{"formula": "ordered In0.5Ga0.5N", "sg": "Cm", "xc": "PBEsol", "cell volume [Å³]": 318.4, "number of atoms in the cell": 24}
{"formula": "CoCuAl2 intermetallic", "sg": "Cmmm", "xc": "LDA", "cell volume (Z = 6) [Å³]": 327.6}
{"formula": "GaAl4N2P3", "sg": "I-4m2", "xc": "HSE06", "cell volume [Å³]": 314.5, "number of formula units Z": 2}
{"formula": "zirconium germanide (ZrGe2)", "sg": "Cmcm", "xc": "r²SCAN", "cell volume (Z = 4) [Å³]": 219.5}
{"formula": "InAl intermetallic", "sg": "R-3m", "xc": "PBE", "cell volume (hexagonal axes) [Å³]": 132.3, "number of formula units Z": 3}
{"formula": "tantalum tungsten arsenide (Ta3WAs4)", "sg": "C2", "xc": "r2SCAN+SOC", "cell volume [Å³]": 272.2, "number of atoms in the cell": 16, "volume per atom [Å³]": 17.02}
{"formula": "rock-salt ZrC", "xc": "r²SCAN", "cell volume [Å³]": 104.6, "number of formula units Z": 4}
{"formula": "Tl2SeBr6", "sg": "I4/m", "xc": "revM06", "remark": "doubtful", "cell volume [Å³]": 566.9, "number of formula units Z": 2}
{"formula": "La6IrPt3 intermetallic", "sg": "P21/c", "xc": "r²SCAN", "cell volume [Å³]": 602.2, "number of formula units Z": 2}
{"formula": "Mg4Mn3S6Se", "sg": "R3m", "xc": "SevenNet-0 (machine-learned potential)", "cell volume (hexagonal axes, Z = 3) [Å³]": 977.1}
{"formula": "rubidium plutonium zirconium oxide (Rb2Pu3ZrO12)", "sg": "Cm", "xc": "r²SCAN", "cell volume [Å³]": 648.7, "number of atoms in the cell": 36}
{"formula": "Ca2AuPd", "sg": "P4/mmm", "xc": "BLYP", "cell volume (4 atoms) [Å³]": 97.49}